Calculated properties

PBEsol run on tetragonal VReSi4 (space group P4/mmm, tetragonal) finished: unit cell volume (Z = 1) = 75.60 Å³
PET-OMat-S (machine-learned potential) run on tetragonal Ti2NbCN2 (space group I4mm, tetragonal) finished: unit cell volume (Z = 2) = 124.3 Å³
r2SCAN+rVV10 run on monoclinic C6H3Cl2OTl (space group C2, monoclinic) finished: unit cell volume (Z = 8) = 1522 Å³
PBE run on monoclinic Ta2Se5 (space group P2/m, monoclinic) finished: unit cell volume (Z = 1) = 201.4 Å³
r²SCAN run on MgSiO3 post-perovskite (space group Cmcm, orthorhombic) finished: unit cell volume = 162.5 Å³, number of formula units Z = 4
r2SCAN+U run on triclinic Gd3TiO6 (space group P1, triclinic) finished: unit cell volume = 404.1 Å³, number of atoms in the cell = 30, volume per atom = 13.47 Å³
LDA run on orthorhombic TiNi3 (space group Fmmm, orthorhombic) finished: unit cell volume = 175.4 Å³, number of formula units Z = 4
PBEsol run on tetragonal Sc4Ni (space group I4/m, tetragonal) finished: unit cell volume (Z = 2) = 202.5 Å³, volume per atom = 20.25 Å³